At the r2SCAN+rVV10 level, P42/mnm MoO2(100) on P42/mcm AgTaF6(102) shows a minimum interfacial distance of 2.00 Å and a dipole-induced potential shift at the interface of -0.08 eV. According to r2SCAN+rVV10, I41md TaAs(001) on Pnma PtSi(011) has a minimum interfacial distance of 2.58 Å. At the r2SCAN+rVV10 level, Ti₂AlC(0001) (P6₃/mmc) on top of InGaP₂(112) (P4̄m2) [zincblende (110)] shows a minimum interfacial distance of 2.44 Å and a dipole-induced potential shift at the interface of 0.37 eV. At the r2SCAN+rVV10 level, Os(0001) (P6₃/mmc) on top of AgCoO₂(0001) (P6₃/mmc) shows a minimum interfacial distance of 2.74 Å and a dipole-induced potential shift at the interface of 1.37 eV. According to r2SCAN+rVV10, MgAl₂O₄(100) (Fd3̄m) on top of ZnGa₂O₄(100) (Fd3̄m), lattice match 2 has a minimum interfacial distance of 1.90 Å. At the r2SCAN+rVV10 level, CuInS₂(101) (I4̄2d) on top of C(111) (Fd3̄m) shows a minimum interfacial distance of 1.85 Å. At the r2SCAN+rVV10 level, Cu₃Sn(001) (Pmmn) on top of ThOTe(001) (P4/nmm) shows a minimum interfacial distance of 3.55 Å and a dipole-induced potential shift at the interface of -0.17 eV. At the r2SCAN+rVV10 level, Fd-3m ZnGa2O4(100) on Fm-3m AgCl(100) shows a minimum interfacial distance of 2.09 Å. At the r2SCAN+rVV10 level, Cu₃NbSe₄(100) (P4̄3m) on top of LaSF(001) (P4/nmm) shows a minimum interfacial distance of 2.33 Å. According to r2SCAN+rVV10, Cu₃NbS₄(100) (P4̄3m) on top of Si(100) (Fd3̄m) has a minimum interfacial distance of 2.32 Å. According to r2SCAN+rVV10, Pd₄S(100) (P4̄2₁c) on top of Sb₂S₃(100) (Pnma) has a minimum interfacial distance of 2.22 Å and a dipole-induced potential shift at the interface of 0.03 eV. At the r2SCAN+rVV10 level, TiN(100) (Fm3̄m) on top of RuSb₂(101) (Pnnm) shows a minimum interfacial distance of 2.15 Å and a dipole-induced potential shift at the interface of -1.85 eV. According to r2SCAN+rVV10, Sc₃InN(110) (Pm3̄m) on top of SiSe₂(010) (Ibam) has a minimum interfacial distance of 2.57 Å and a dipole-induced potential shift at the interface of -1.43 eV. According to r2SCAN+rVV10, NiTe₂(0001) (P3̄m1) on top of Li₂Te(111) (Fm3̄m) has a minimum interfacial distance of 2.95 Å and a dipole-induced potential shift at the interface of 0.72 eV. According to r2SCAN+rVV10, TaN(112̄0) (P6̄2m) on top of NdOBr(001) (P4/nmm), lattice match 2 has a minimum interfacial distance of 3.18 Å. According to r2SCAN+rVV10, TaIr₃(110) (Pm3̄m) on top of RuSi(110) (P2₁3) has a minimum interfacial distance of 2.41 Å and a dipole-induced potential shift at the interface of -0.58 eV. According to r2SCAN+rVV10, P-3m1 PtSe2(0001) on F-43m AlSb(110) has a minimum interfacial distance of 2.58 Å and a dipole-induced potential shift at the interface of 0.40 eV. According to r2SCAN+rVV10, Pnnm PtGe2(110) on Fddd Ag2SO4(011) has a minimum interfacial distance of 2.05 Å and a dipole-induced potential shift at the interface of -0.456 eV. According to r2SCAN+rVV10, SrAg₅(101̄0) (P6/mmm) on top of SnS(100) (Pnma) has a minimum interfacial distance of 2.76 Å and a dipole-induced potential shift at the interface of -0.52 eV. At the r2SCAN+rVV10 level, W(110) (Im3̄m) on top of Ca₃SiO(001) (Pnma) shows a minimum interfacial distance of 2.99 Å and a dipole-induced potential shift at the interface of 2.54 eV. At the r2SCAN+rVV10 level, I4/mcm Mo5Si3(110) on I-42d CdSnAs2(110) shows a minimum interfacial distance of 2.50 Å and a dipole-induced potential shift at the interface of 0.08 eV. At the r2SCAN+rVV10 level, Cmcm TiSi2(001) on Cmcm TlI(111) shows a minimum interfacial distance of 2.86 Å and a dipole-induced potential shift at the interface of 0.24 eV. At the r2SCAN+rVV10 level, FeAl₃Si₂(001) (Pbcn) on top of NiCl₂(0001) (R3̄m) shows a minimum interfacial distance of 3.06 Å and a dipole-induced potential shift at the interface of -0.89 eV. At the r2SCAN+rVV10 level, Ba₃SnO(100) (Pm3̄m) on top of Sb₂Se₃(100) (Pnma) shows a minimum interfacial distance of 3.12 Å and a dipole-induced potential shift at the interface of -1.57 eV. At the r2SCAN+rVV10 level, Li₂O(111) (Fm3̄m) on top of Si₂N₂O(100) (Cmc2₁) shows a minimum interfacial distance of 1.99 Å. According to r2SCAN+rVV10, HfN(100) (Fm3̄m) on top of ThO₂(110) (Fm3̄m) has a minimum interfacial distance of 2.03 Å and a dipole-induced potential shift at the interface of 1.30 eV. According to r2SCAN+rVV10, Fd-3m Si(100) on R-3c LaAlO3(01-12), fit 3 has a minimum interfacial distance of 1.66 Å. At the r2SCAN+rVV10 level, Pm-3n Nb3Te(110) on R-3m NaInSe2(01-12) shows a minimum interfacial distance of 2.64 Å and a dipole-induced potential shift at the interface of -1.53 eV. According to r2SCAN+rVV10, Ta(110) (Im3̄m) on top of BaTe₃(100) (P4̄2₁m) has a minimum interfacial distance of 2.72 Å and a dipole-induced potential shift at the interface of -0.45 eV. At the r2SCAN+rVV10 level, I4/mmm TiAl3(101) on P42/mnm MnF2(101) shows a minimum interfacial distance of 2.12 Å and a dipole-induced potential shift at the interface of 0.21 eV. According to r2SCAN+rVV10, YSb(100) (Fm3̄m) on top of InGaP₂(100) (P4̄m2) [zincblende (110)] has a minimum interfacial distance of 2.58 Å and a dipole-induced potential shift at the interface of -0.589 eV. At the r2SCAN+rVV10 level, LaRu₂(100) (Fd3̄m) on top of BaO₂(001) (I4/mmm) shows a minimum interfacial distance of 1.90 Å and a dipole-induced potential shift at the interface of 0.276 eV.